ZrTl6 (#225); DFT-r2SCAN; calculated band gap Eg: 0.00 eV
CoPt3 (#166); DFT-r2SCAN; average interband contribution to Im(ε) in the 800–2500 nm range: 52
Nb5Cu4Ge4 (#87); DFT-r2SCAN; bulk modulus: 181 GPa
Zn4P6N12S (I-43m); PET-OMat-S (machine-learned potential); formation enthalpy: -0.59 eV/atom
La2GeWO8 (I-4), holes; HSE06 with spin–orbit coupling; thermopower at 900 K for a doping level of 1e+18 cm⁻³: 862 uV/K; thermopower at 900 K for a doping level of 1e+19 cm⁻³: 664 uV/K; thermopower at 900 K for a doping level of 1e+20 cm⁻³: 465 uV/K; thermopower at 900 K for a doping level of 1e+21 cm⁻³: 267 uV/K
MoO3 (molybdenum trioxide) (#4), wavelength: 355, thickness: 2000, diameter: 50, bias: 3, gap: HSE06, bands: semilocal; AMSET (on r2SCAN's bands) (remark: without piezoelectric scattering); electron mobility in the photodiode: 43.4 cm² V⁻¹ s⁻¹; μp in the photodiode: 7.2 cm² V⁻¹ s⁻¹
H3OCl (#160); HSE06+D3; min. optical phonon freq. at Γ (imag. as negative): 179.6 cm⁻¹
Hf2ZrNi2Pt2As4 (Pm); DFT-r2SCAN; second-order elastic constant C11: 208 GPa; second-order elastic constant C12: 98.7 GPa; second-order elastic constant C13: 101 GPa; second-order elastic constant C22: 214 GPa; second-order elastic constant C23: 108 GPa; second-order elastic constant C33: 243 GPa
Tl2CeF6 (#71); r2SCAN shifted to the HSE06 gap; calculated offset of the absorption onset above the band gap: 0.18 eV; energy at which direct absorption first reaches 10 per micrometre: 2.97 eV; direct absorption coefficient at 589 nm: 0.00 per μm; theoretical maximum power conversion efficiency of a 0.5 μm thick solar cell from direct absorption: 6.3 %
ordered Mg2.5Zn2.5Pd (#71); DFT-r2SCAN; average volume of magnesium atoms by Bader partitioning: 6.9 Å^3; average volume of palladium atoms by Bader partitioning: 28.3 Å^3; average volume of zinc atoms by Bader partitioning: 23.2 Å^3
(100) Na2Li2B2O5 surface (#63), outermost layer Na2Li2B2O5, subsurface Na2Li2B2O5; DFT-r2SCAN; Na surface-atom displacement along the outward normal, referenced to the slab center: -0.23 angstrom; Li surface-atom displacement along the outward normal, referenced to the slab center: -0.01 angstrom; B surface-atom displacement along the outward normal, referenced to the slab center: 0.13 angstrom
Ir(111) on LaOBr(001) (matlockite structure); r2SCAN+rVV10 with HSE06 band edges; Ec − EF at the interface: 2.29 eV